Computed values

Formula; Symmetry; System; Method; Remark; Result
Ba2HgTe3; Pnma; temperature: 300; Boltzmann equation in r2SCAN; -; "mean κ_lat at T = 300 K obtained by solving the phonon Boltzmann equation with r2SCAN force constants 0.57 W m-1 K-1; smallest principal value of the lattice thermal conductivity tensor at 300 K from the Boltzmann transport equation with r²SCAN 0.45 W m-1 K-1; max-to-min anisotropy ratio of the phonon thermal conductivity at 300 K from r²SCAN BTE calculations 1.66; mean phonon Γ/ω (r2SCAN, 300 K) 3.9 %; r2SCAN coherence fraction κC/(κP + κC) at 300 K 23 %"
Na3AlNb2O6; R-3m; temperature: 300; Boltzmann equation in r2SCAN; -; "mean κ_lat at T = 300 K obtained by solving the phonon Boltzmann equation with r2SCAN force constants 20.96 W m-1 K-1; smallest principal value of the lattice thermal conductivity tensor at 300 K calculated with the r²SCAN functional 4.44 W m-1 K-1; κL,max/κL,min (r2SCAN, 300 K) 6.6; mean phonon Γ/ω (r2SCAN, 300 K) 1.0 %; wave-like tunneling fraction of the lattice thermal conductivity at 300 K from the Boltzmann transport equation with r2SCAN 1.37 %"
Mg2IrTcO6; P2_1/c; temperature: 300; Boltzmann equation in r2SCAN; "without scattering by electrons or spins; metallic, and in good metals electrons carry most of the heat; the lattice part leaves out scattering by electrons, so may be too high"; "mean κ_lat at T = 300 K obtained by solving the phonon Boltzmann equation with r2SCAN force constants 3.87 W m-1 K-1; smallest principal value of the lattice thermal conductivity tensor at 300 K from the Boltzmann transport equation with r²SCAN 2.99 W m-1 K-1; max-to-min anisotropy ratio of the phonon thermal conductivity at 300 K from r²SCAN BTE calculations 1.49"
ZnRh2Se4; Fd-3m; temperature: 300; Boltzmann equation in r2SCAN+rVV10; -; "mean κ_lat at T = 300 K obtained by solving the phonon Boltzmann equation with r2SCAN force constants 14.87 W m-1 K-1; smallest principal value of the lattice thermal conductivity tensor at 300 K from the Boltzmann transport equation with r²SCAN 14.87 W m-1 K-1; max-to-min anisotropy ratio of the phonon thermal conductivity at 300 K from r²SCAN BTE calculations 1.00; r2SCAN Boltzmann-equation mean phonon linewidth relative to frequency at 300 K 0.60 %; wave-like tunneling fraction of the lattice thermal conductivity at 300 K from the Boltzmann transport equation with r2SCAN 2.00 %"